{"formula": "AuGeTe", "sg": "Pmn21", "xc": "G0W0@r2SCAN", "inelastic lifetime τ of 2 eV electrons in the G0W0 approximation [fs]": 7.5, "G₀W₀ IMFP for 2 eV electrons [nm]": 3.3, "G₀W₀ IMFP for 5 eV electrons [nm]": 1.0, "inelastic lifetime τ of 2 eV holes in the G0W0 approximation [fs]": 5.8, "G0W0 hole inelastic mean free path at 2 eV [nm]": 2.4}
{"formula": "V₄CN", "sg": "C2/m, no. 12", "case": "start: r²SCAN", "xc": "G0W0@r2SCAN", "inelastic lifetime τ of 2 eV electrons in the G0W0 approximation [fs]": 4.6, "G₀W₀ IMFP for 2 eV electrons [nm]": 1.0, "inelastic lifetime τ of 2 eV holes in the G0W0 approximation [fs]": 6.2, "G0W0 hole inelastic mean free path at 2 eV [nm]": 1.3, "G₀W₀ IMFP for 5 eV electrons [nm]": 0.3}
{"formula": "TiTa₂Mo", "sg": "Immm, no. 71", "xc": "G0W0@r2SCAN", "inelastic lifetime τ of 2 eV electrons in the G0W0 approximation [fs]": 6.5, "G₀W₀ IMFP for 2 eV electrons [nm]": 3.0, "G₀W₀ IMFP for 5 eV electrons [nm]": 0.5, "inelastic lifetime τ of 2 eV holes in the G0W0 approximation [fs]": 3.2, "G0W0 hole inelastic mean free path at 2 eV [nm]": 0.9}
{"formula": "PdPt₄Sb₂", "sg": "P4/mmm, no. 123", "xc": "G0W0@r2SCAN", "inelastic lifetime τ of 2 eV electrons in the G0W0 approximation [fs]": 8.8, "G₀W₀ IMFP for 2 eV electrons [nm]": 7.3, "G₀W₀ IMFP for 5 eV electrons [nm]": 2.16, "inelastic lifetime τ of 2 eV holes in the G0W0 approximation [fs]": 8.8, "G0W0 hole inelastic mean free path at 2 eV [nm]": 2.2}
{"formula": "VWNi₆", "sg": "Pmm2, no. 25", "xc": "G0W0@r2SCAN", "inelastic lifetime τ of 2 eV electrons in the G0W0 approximation [fs]": 4.4, "G₀W₀ IMFP for 2 eV electrons [nm]": 1.1, "G₀W₀ IMFP for 5 eV electrons [nm]": 1.2, "inelastic lifetime τ of 2 eV holes in the G0W0 approximation [fs]": 3.7, "G0W0 hole inelastic mean free path at 2 eV [nm]": 0.5}
{"formula": "Zr₄ZnSi", "sg": "P4/mcc, no. 124", "xc": "G0W0@r2SCAN", "inelastic lifetime τ of 2 eV electrons in the G0W0 approximation [fs]": 4.8, "G₀W₀ IMFP for 2 eV electrons [nm]": 1.5, "G₀W₀ IMFP for 5 eV electrons [nm]": 0.3, "inelastic lifetime τ of 2 eV holes in the G0W0 approximation [fs]": 2.2, "G0W0 hole inelastic mean free path at 2 eV [nm]": 0.7}
{"formula": "Ti₅Sb₃", "sg": "P6₃/mcm, no. 193", "case": "start: r²SCAN", "xc": "G0W0@r2SCAN", "inelastic lifetime τ of 2 eV electrons in the G0W0 approximation [fs]": 3.1, "G₀W₀ IMFP for 2 eV electrons [nm]": 0.5, "inelastic lifetime τ of 2 eV holes in the G0W0 approximation [fs]": 4.8, "G0W0 hole inelastic mean free path at 2 eV [nm]": 1.0, "G₀W₀ IMFP for 5 eV electrons [nm]": 0.4}
{"formula": "BiTe₂", "sg": "P-3m1, no. 164", "xc": "G0W0@r2SCAN", "inelastic lifetime τ of 2 eV electrons in the G0W0 approximation [fs]": 12.0, "G₀W₀ IMFP for 2 eV electrons [nm]": 11.8, "G₀W₀ IMFP for 5 eV electrons [nm]": 2.7, "inelastic lifetime τ of 2 eV holes in the G0W0 approximation [fs]": 4.0, "G0W0 hole inelastic mean free path at 2 eV [nm]": 4.4}
{"formula": "Zr₂B₃", "sg": "Cmcm, no. 63", "xc": "G0W0@r2SCAN", "inelastic lifetime τ of 2 eV electrons in the G0W0 approximation [fs]": 12.3, "G₀W₀ IMFP for 2 eV electrons [nm]": 7.9, "G₀W₀ IMFP for 5 eV electrons [nm]": 1.4, "inelastic lifetime τ of 2 eV holes in the G0W0 approximation [fs]": 8.1, "G0W0 hole inelastic mean free path at 2 eV [nm]": 2.3}
{"formula": "Sc3Te2S2", "sg": "C2/m", "xc": "G0W0@r2SCAN", "inelastic lifetime τ of 2 eV electrons in the G0W0 approximation [fs]": 2.2, "G₀W₀ IMFP for 2 eV electrons [nm]": 0.3, "G₀W₀ IMFP for 5 eV electrons [nm]": 0.76, "inelastic lifetime τ of 2 eV holes in the G0W0 approximation [fs]": 9.4, "G0W0 hole inelastic mean free path at 2 eV [nm]": 3.2}